Calculated properties

formula & symmetry & system & theory & remark & result & experiment \\
\hline
MgAl$_{2}$TiO$_{6}$ & #146 & [0001] axis strained uniaxially by -2.4% & HSE06 hybrid DFT & - & calculated band gap 5.25 eV & - \\
MgCdSi$_{2}$As$_{4}$ & #82 & - & ensemble Monte Carlo (on r2SCAN's valleys corrected by HSE06) & - & drift velocity of electrons at 100 kV/cm 0.76 10⁷ cm/s & - \\
Mg14ZnCrO16 & Pmmm & - & r2SCAN+U & - & elastic constant (C11) 289 GPa; elastic constant (C12) 109 GPa; elastic constant (C13) 113 GPa; elastic constant (C22) 320 GPa; elastic constant (C23) 95.2 GPa; elastic constant (C33) 269 GPa & - \\
ordered Mg$_{2}$Sn$_{0.5}$Ge$_{0.5}$ & #166 & - & r2SCAN meta-GGA & - & shear modulus 41.3 GPa; Young's modulus 97.3 GPa; Poisson ratio 0.18; density 3.38 g/cm³; hydrostatic bulk modulus 50.3 GPa; universal anisotropy index 0.02 & - \\
MoSeS & #187 & - & r2SCAN+rVV10 & - & rms displacement along one axis at 298 K (Mo) 0.066 Å; rms displacement along one axis at 298 K (Se) 0.074 Å; rms displacement along one axis at 298 K (S) 0.077 Å & - \\
LaCuSe$_{2}$ & #14 & nitrogen at the selenium position, 4e site (0.09, 0.72, 0.5) & r2SCAN with HSE06 band edges & - & transition level above valence band (0/-1) 0.02 eV; transition level below conduction band (0/-1) 1.71 eV & - \\
La$_{3}$CuSiSe$_{7}$ & #173 & magnesium at the lanthanum position, at the chemical potential limit most favorable to the defect & r2SCAN+rVV10 with HSE06 band edges & further charges may be stable & formation energy with Fermi level at valence band top (charge 0) 1.46 eV; formation energy with Fermi level at valence band top (charge -1) 1.88 eV & - \\
Cd$_{3}$Hg$_{3}$S$_{2}$Te$_{4}$ & #156 & - & GGA-PBEsol & - & elastic constant C44 11.58 GPa; Poisson's ratio (Hill average) 0.363; longitudinal speed of sound in a polycrystal 3.077 km/s; transverse speed of sound in a polycrystal 1.427 km/s; elastic Debye temperature 151.9 K & - \\
YMg11Cu & C2/m & - & r2SCAN meta-GGA & - & colour CIELAB (L*) 90; colour CIELAB (a*) 0.00; colour CIELAB (b*) -1; colour CIELAB (C*) 1 & - \\
post-perovskite MgGeO$_{3}$ & - & [010] axis strained uniaxially by +2.25% & GGA-PBEsol & - & lowest optical phonon at the zone centre (negative if imaginary) 118.8 cm⁻¹; mean electronic relative permittivity 4.038; long-wavelength refractive index (mean over directions) 2.010 & unstrained MgGeO3 (phase not stated): refractive index = 1.741 (at 589 nm, least principal value) \\
Hf$_{2}$ZrS$_{4}$Se$_{2}$ & #8 & - & HSE06+D3 & - & volume 23.8 Å³ per atom & - \\
wurtzstannite Cu$_{2}$ZnSnS$_{4}$ & - & - & r2SCAN + SOC & The undoped crystal's own electrons and holes change the coefficient by 10 μV/K or more up to 10¹⁹ per cm³ at 600 K and up to 10²⁰ at 900 K, and the second set's often at heavier doping and lower temperature too. Those values, of which some even have their sign reversed, hang on the gap, and on giving electrons and holes the same relaxation time. r2SCAN usually makes a gap too narrow. HSE06 gives these bands a gap of 1.22 eV & undoped Seebeck coefficient (a, 300 K) -276 μV/K; undoped Seebeck coefficient (a, 600 K) -169 μV/K; undoped Seebeck coefficient (a, 900 K) -127 μV/K; undoped Seebeck coefficient (b, 300 K) -599 μV/K; undoped Seebeck coefficient (b, 600 K) -302 μV/K; undoped Seebeck coefficient (b, 900 K) -200 μV/K & - \\
ordered Ag$_{3}$Ga$_{0.5}$Al$_{0.5}$ & #123 & - & r2SCAN meta-GGA & - & states at the Fermi level 0.29 per eV per atom & - \\
TaMnFeSi & #216 & - & r2SCAN shifted to the HSE06 gap & - & direct absorption at 589 nm 3.6 per μm; efficiency of an ideal solar cell 0.5 μm thick by direct absorption 12.7 % & - \\
CuC$_{4}$ONH$_{7}$Cl & #12 & - & r2SCAN+rVV10 & - & bulk modulus 14 GPa & - \\
VPdAs & #189 & - & r2SCAN meta-GGA & - & bulk modulus 139 GPa & - \\
SrTiF$_{6}$ & #166 & under biaxial strain of -2.25% in the (0001) plane, other dimensions fixed & HSE06+BSE & - & binding energy of the lowest direct exciton 2.758 eV; energy of the lowest bright exciton 4.607 eV; refractive index at 589 nm with excitons 1.680 & - \\
Ag$_{6}$ZnGa$_{8}$ & #148 & - & r2SCAN meta-GGA & - & width of hyperbolic range 0.00 eV; mean interband ε2 from 800 to 2500 nm 74 & - \\
Cu(100) [Fm$\bar{3}$m]/In$_{2}$S$_{3}$(001) [I4$_{1}$/amd] interface & - & - & r2SCAN+rVV10 & - & shortest distance across 2.34 Å; interface dipole -0.106 eV & - \\
AcScZn$_{2}$Al$_{2}$ & #164 & - & r2SCAN meta-GGA & - & interband ε2 (0.5 eV) 34; interband ε2 (0.75 eV) 25; interband ε2 (1 eV) 23; interband ε2 (1.25 eV) 19; interband ε2 (1.5 eV) 19; interband ε2 (2 eV) 21 & - \\
LaRh$_{2}$Al$_{2}$ & #139 & - & r2SCAN meta-GGA & - & colour CIELAB (L*) 79; colour CIELAB (a*) 0.00; colour CIELAB (b*) 5; colour CIELAB (C*) 5 & - \\
Pb$_{2}$GeS$_{4}$ & #14 & - & r2SCAN+rVV10 and r2SCAN & - & electron Frohlich coupling 2.08; electron polaron binding 49 meV; electron polaron mass 1.1 m_e; hole Frohlich coupling 2.27; hole polaron binding 54 meV; hole polaron mass 1.4 m_e & - \\
W$_{2}$Co$_{3}$Si & #194 & - & r2SCAN meta-GGA & - & unscreened plasma energy of free electrons 2.97 eV; least unscreened plasma energy over polarisations 2.71 eV; sunlight absorbed by an opaque piece 39 %; daylight through a 10 nm film 16 %; width of hyperbolic range 0.00 eV; mean interband ε2 from 800 to 2500 nm 51 & - \\
La6Ge2PN & P21/c & - & r2SCAN+rVV10 & - & net magnetic moment 0.39 μB per atom & - \\